Computed values

At the r²SCAN level, Gd6IrO12 (R-3, #148) shows a distance to the next valence band of its spin of 0.00 eV.

According to HSE, Ge2SeTe (Pmn2_1, #31) has a calculated smallest direct gap of 1.052 eV.